Calculated properties

Ti3VSe8 (titanium vanadium selenide) (R-3m) by r²SCAN+rVV10 => single-layer total magnetization 1.25 μB per formula unit, layer thickness z_max − z_min from atomic coordinates 3.09 angstrom, lattice strain on going from bulk to free-standing monolayer 0.0 %, repeat distance per layer in the bulk 6.30 angstrom, shortest distance between atoms in adjacent layers 3.80 angstrom